| Formula | Symmetry | Theory | Result |
|---|---|---|---|
| CsRb3Pd2Bi2As2 | No. 38 | SevenNet-l3i5 (machine-learned potential) | cell volume V (20 atoms) 753.1 Å³ |
| Al4SnSe8 | No. 160 | PBEsol | cell volume (hexagonal axes, Z = 3) 881.9 Å³; volume per atom 22.61 Å³ |
| FeB-type YNi | Pnma | BEEF-vdW | unit cell volume (Z = 4) 163.7 Å³ |
| AuSbS2 | No. 6 | r2SCAN+D3(BJ) | unit-cell volume (Z = 1) 104.5 Å³ |
| MgPb3SnS5 | No. 160 | r2SCAN | volume of the unit cell (hexagonal axes) 732.5 Å³; number of atoms in the cell 30 |
| RuSi2 | Fm-3m | r2SCAN | volume of the unit cell 180.3 Å³; number of atoms in the cell 12 |
| xieite (iron chromite) | - | r2SCAN+U | conventional cell volume (28 atoms) 268.0 Å³ |
| Sr2SnO4 (strontium orthostannate) | No. 64 | MACE-MPA-0 (machine-learned potential) | unit-cell volume 429.5 Å³; number of atoms in the cell 28 |
| PuPd | No. 62 | rVV10 | volume of the conventional unit cell 191.1 Å³; number of formula units Z 4 |
| Ag3AuO6 | No. 1 | r2SCAN | cell volume (Z = 1) 127.2 Å³ |
| LaZrF7 | P21 | r2SCAN | unit cell volume 313.7 Å³; number of atoms in the cell 18 |
| Ta3CN2 | No. 155 | r2SCAN | unit-cell volume (hexagonal axes, 18 atoms) 197.6 Å³; volume per atom 10.98 Å³ |
| alpha-germanium telluride | - | PET-OMAD-S (machine-learned potential) | unit cell volume (hexagonal axes, 6 atoms) 156.6 Å³ |
| Na2HPO3·5H2O | Pmn21 | r2SCAN | unit cell volume 414.9 Å³; number of atoms in the cell 44 |
| Ba2SbVO6 | No. 123 | PBE | unit cell volume 138.1 Å³; number of formula units Z 1; volume per atom 13.81 Å³ |
| InGaN2 | No. 26 | SevenNet-0 (machine-learned potential) | unit cell volume 110.1 Å³; number of formula units Z 2 |